First-principles data

We ran r2SCAN on monoclinic Cd<sub>4</sub>MgSe<sub>5</sub>TeZn (Cm, no. 8) (remark: without LO-TO splitting) and found that its ω<sub>max</sub>(Γ) is 293 1/cm.